DFT results

## Sc16W7O46 [C2/m, no. 12]
r²SCAN+U results
cell volume V (Z = 2): 1620 Å³
volume per atom: 11.74 Å³

## InGa3As4 [Cm]
PET-OMat-S+D3(BJ) (machine-learned potential) results
unit cell volume (16 atoms): 389.5 Å³
volume per atom: 24.34 Å³

## Si2SeS3 [P21, no. 4]
rVV10 results
unit-cell volume: 290.9 Å³
number of formula units Z: 2

## HfZrPd4 [Cmmm]
PET-MAD-S 1.6 (machine-learned potential) results
conventional cell volume: 203.4 Å³
number of atoms in the cell: 12

## Ti4AgCu [P4/mmm, no. 123]
GGA-PBEsol results
unit-cell volume (Z = 1): 94.18 Å³

## TiPtRhZn [I-4m2]
r²SCAN results
cell volume: 114.2 Å³
number of formula units Z: 2
volume per atom: 14.27 Å³

## V3In [P4/mmm]
r²SCAN-L results
volume of the unit cell (Z = 1): 61.27 Å³

## YAgSe2 [P-421m, no. 113]
r²SCAN results
cell volume V (Z = 2): 196.9 Å³

## CaSeF [C2/m]
PBEsol+D3 results
cell volume V (Z = 4): 242.5 Å³

## fluorite hafnium dihydride
GGA-PBEsol results
unit cell volume: 102.4 Å³
number of formula units Z: 4

## Ca7H12Cl2 [P-6]
r²SCAN results
volume of the conventional unit cell: 274.3 Å³
number of formula units Z: 1
volume per atom: 13.06 Å³

## NiNbP2 [P63/mmc, no. 194]
LDA results
conventional cell volume (Z = 2): 108.6 Å³

## Sb2GaAlN4 [P3m1, no. 156]
MACE-MPA-0 (machine-learned potential) results
conventional cell volume: 246.1 Å³
number of atoms in the cell: 16

## monazite-type strontium selenate
PBE+D3 results
unit-cell volume: 353.8 Å³
number of formula units Z: 4

## BaGd2S4 [Pnma]
PBE+U results
conventional cell volume (28 atoms): 745.9 Å³

## Zn2BeWN4 [I-4, no. 82]
r²SCAN results
volume of the unit cell (Z = 2): 175.0 Å³
volume per atom: 10.94 Å³

## B1 potassium bromide
r²SCAN+rVV10 results
unit cell volume: 279.8 Å³
number of formula units Z: 4

## Ca2CdS3 [Immm, no. 71]
vdW-DF3-opt2 results
unit-cell volume (Z = 2): 277.3 Å³

## η-AuSn4 [Ccce, no. 68]
LDA results
volume of the unit cell: 486.2 Å³
number of atoms in the cell: 20
volume per atom: 24.31 Å³

## KSrVCl6 [P-31c, no. 163]
r²SCAN+U+rVV10 results
unit cell volume: 521.3 Å³
number of formula units Z: 2

## MnFe2Co3 [P4/mmm]
revTPSS results
volume of the unit cell (6 atoms): 67.14 Å³

## InGa2As2Sb [P3m1, no. 156]
WC results
unit-cell volume (6 atoms): 159.1 Å³

## K2HfNbO6 [Fm-3m, no. 225]
SCAN results
unit cell volume: 540.4 Å³
number of formula units Z: 4
volume per atom: 13.51 Å³

## Ga3AlAs4 [P3m1, no. 156]
revPBE results
unit cell volume: 194.7 Å³
number of atoms in the cell: 8
volume per atom: 24.34 Å³

## ThScFe2C2 [P-4m2, no. 115]
r²SCAN results
unit cell volume (Z = 1): 92.76 Å³
volume per atom: 15.46 Å³

## Zr6PdSn [P3, no. 143]
HSE results
unit cell volume: 510.1 Å³
number of atoms in the cell: 24

## Ga5P2As2Sb [R3m, no. 160]
LDA results
unit-cell volume (hexagonal axes): 667.8 Å³
number of atoms in the cell: 30

## Sc3HfSn2C2 [P3m1, no. 156]
GGA-PBEsol results
volume of the conventional unit cell: 140.2 Å³
number of formula units Z: 1

## Sr3Zr2O7 [I4/mmm]
GGA-PBEsol results
cell volume: 354.9 Å³
number of atoms in the cell: 24

## Ti8N5 [P-4m2, no. 115]
PET-MAD-S 1.6 (machine-learned potential) results
unit cell volume (13 atoms): 149.9 Å³

## cesium bismuth telluride [C2/m, no. 12]
revPBE results
remark: it relaxed far from the starting structure
cell volume V: 3611 Å³
number of formula units Z: 8

## TaMoPd10 [C2/m, no. 12]
GGA-PBEsol results
unit cell volume (Z = 2): 353.1 Å³